Simulation summary

We ran r2SCAN + spin-orbit coupling on Al2PdIr2CrTi2 (space group P-4m2) and found that its spin magnetization is 0.12 T.
We ran r2SCAN + spin-orbit coupling on intermetallic Zr4CrZn3 (space group P4/mmm) and found that its spin magnetization is 0.12 T.
We ran r2SCAN + spin-orbit coupling on MnGe6Se8 (space group R-3) and found that its spin magnetization is 0.09 T.
We ran r2SCAN + spin-orbit coupling on scandium iron cobalt antimonide (ScFeCo2Sb2) (space group Pmn2_1) and found that its spin magnetization is 0.34 T.
When FeNi2Rh (space group I4/mmm) is calculated with r2SCAN + spin-orbit coupling, the spin magnetization is 1.35 T.
When intermetallic Nb6CoAl (space group Pm-3) is calculated with r2SCAN + spin-orbit coupling, the spin magnetization is 0.08 T.
When intermetallic Mn3PdPt4 (space group Cmmm) is calculated with r2SCAN + spin-orbit coupling, the spin magnetization is 0.41 T.
We ran r2SCAN + spin-orbit coupling on intermetallic Pd12Pt3Zn (space group P4/mmm) and found that its spin magnetization is 0.15 T.
When V5CrMn4 (space group P4/mmm) is calculated with r2SCAN + spin-orbit coupling, the spin magnetization is 0.10 T.
When C18H12F4MnN2O6 (space group P-1) is calculated with r2SCAN + spin-orbit coupling, the spin magnetization is 0.14 T.
When iron aluminum germanide (Fe4AlGe) (space group Pmc2_1) is calculated with r2SCAN + spin-orbit coupling, the spin magnetization is 1.53 T.
When cobalt gallium germanide (Co2GaGe) (space group P4/mmm) is calculated with r2SCAN + spin-orbit coupling, the spin magnetization is 0.36 T.